DFT results

Pt₁₁Ge₆ in Imm2; r2SCAN; theoretical density: 15.63 g cm⁻³; energy relative to competing phases: 60 meV per atom; cohesive energy per atom: 5.42 eV/atom; N(E_F): 0.21 per eV per atom